Calculated properties

## CsYbCoO₃ in Cmcm
r²SCAN+U results
magnitude of CQ(Co): 96.9 MHz
highest Co NQR frequency: 20.5 MHz